rhodonite (MnSiO3) (P-1) | Boltzmann equation in r2SCAN+U | relative contribution of phonon coherences to the lattice thermal conductivity at room temperature (BTE, r2SCAN+U): 36.00 % | mean phonon Γ/ω at room temperature (r2SCAN+U BTE): 2.90 %